formula  space group  experiment  theory  elastic stiffness coefficient c33 [GPa]  elastic stiffness coefficient c44 [GPa]  elastic stiffness coefficient c66 [GPa]
hcp Ho  P63/mmc  C33 79.6 GPa (single crystal), C44 25.9 GPa (hexagonal, single crystal, 298 K)  vdW-DF2  84.0  25.1  25.5